{"formula": "niobium nitride(10-11) surface", "sg": "P-62m, no. 189", "xc": "r2SCAN", "WF [eV]": 3.91, "expt.": "NbN (phase not stated): work function = 3.92 eV"}
{"formula": "Hf6ON2", "sg": "P-31m", "case": "(11-21) surface", "xc": "r2SCAN", "WF [eV]": 3.85}
{"formula": "LiRh2Ga3(01-12) surface", "sg": "P-3m1, no. 164", "xc": "PBEsol", "WF [eV]": 4.49}
{"formula": "B2 PdBe(100) surface", "sg": "Pm-3m, no. 221", "case": "terminated by Pd over Be", "xc": "r2SCAN", "WF [eV]": 4.88}
{"formula": "Lu5Cu4Zr10N20(001) surface", "sg": "C2/m, no. 12", "xc": "r2SCAN", "WF [eV]": 5.10}
{"formula": "Ti5ON4(011) surface", "sg": "Immm, no. 71", "xc": "r2SCAN", "WF [eV]": 3.14}
{"formula": "osmium digermanide(10-1) surface", "sg": "C2/m, no. 12", "xc": "r2SCAN", "WF [eV]": 4.68}
{"formula": "BaPdSn3", "case": "(100) film, about 10 Å thick, with Ni for the outermost Pd", "xc": "BLYP", "WF [eV]": 2.98}
{"formula": "RuAl6Si2(10-10) surface", "sg": "P-62m, no. 189", "case": "17.5 Å slab", "xc": "HSE06", "WF [eV]": 3.86}
{"formula": "LaAuIn(11-21) surface", "sg": "P-62m, no. 189", "case": "terminated by a half layer of AuIn over La", "xc": "r2SCAN", "WF [eV]": 3.49}
{"formula": "La2YB10O19", "sg": "C2", "case": "(110) surface, ending in O over BO", "xc": "r2SCAN", "WF [eV]": 2.56}
{"formula": "CaIrSi3", "sg": "I4mm", "case": "(001) surface, ending in Ca over Si", "xc": "r2SCAN", "WF [eV]": 2.46}